Q: What does PBEsol give for Ge2MoV2 (P4/mbm)?
A: The C33 is 247.0 GPa, the C44 is 120.6 GPa, the Poisson's ratio (Hill) is 0.299, the polycrystalline longitudinal sound velocity is 6.256 km/s, the polycrystalline shear wave velocity is 3.350 km/s and the Debye temperature from elastic wave velocities is 461.0 K.

Q: What does HSE06 give for Ta2VN3 (P-62c)?
A: The C33 is 708.5 GPa, the C44 is 199.9 GPa, the Poisson's ratio (Hill) is 0.247, the polycrystalline longitudinal sound velocity is 6.996 km/s, the polycrystalline shear wave velocity is 4.056 km/s and the Debye temperature from elastic wave velocities is 611.0 K.

Task: estimate the PBEsol result for Ni3Au2CuSn6 (P-3m1).
Answer: C33 176.9 GPa, C44 61.33 GPa, Poisson's ratio (Hill) 0.338, polycrystalline longitudinal sound velocity 4.086 km/s, polycrystalline shear wave velocity 2.022 km/s and Debye temperature from elastic wave velocities 255.0 K

Q: What does PBEsol give for C4TaV5 (P4/m)?
A: The C33 is 495.1 GPa, the C44 is 163.4 GPa, the Poisson's ratio (Hill) is 0.267, the polycrystalline longitudinal sound velocity is 7.915 km/s, the polycrystalline shear wave velocity is 4.462 km/s and the Debye temperature from elastic wave velocities is 695.4 K.

Task: estimate the LDA result for Li4OCl2 (I4/mmm).
Answer: C33 87.16 GPa, C44 30.23 GPa, Poisson's ratio (Hill) 0.240, polycrystalline longitudinal sound velocity 6.487 km/s, polycrystalline shear wave velocity 3.794 km/s and Debye temperature from elastic wave velocities 542.8 K